Crystal & Symmetry & System & Theory & N(E) within ~0.4 eV of E$_F$ [states/eV per atom] \\
\hline
aluminum (Al) & Immm & substitutional niobium, 1-in-48 replacement & HSE06 & 0.375 \\
Al$_3$CoNiRu & P3m1 & - & LDA & 0.442 \\